{"compound": "hexagonal Nd₃Co₁₃B₂", "space_group": "P6/mmm, #191", "method": "r2SCAN", "net moment without 4f moments [μB per formula unit]": 17.17, "magnetisation without 4f moments [T]": 0.84, "spin polarisation at Fermi level percent without 4f moments": -58}
{"compound": "HoCo3B2", "space_group": "P6/mmm", "method": "r2SCAN", "net moment without 4f moments [μB per formula unit]": 0.00}
{"compound": "Ba2Nd2Fe4O11", "space_group": "Cmmm", "method": "r2SCAN+U", "net moment without 4f moments [μB per formula unit]": 0.00}
{"compound": "monoclinic Tb₂Fe₁₂P₇", "space_group": "Pm, #6", "method": "r2SCAN", "net moment without 4f moments [μB per formula unit]": 4.16, "magnetisation without 4f moments [T]": 0.18, "spin polarisation at Fermi level percent without 4f moments": -15}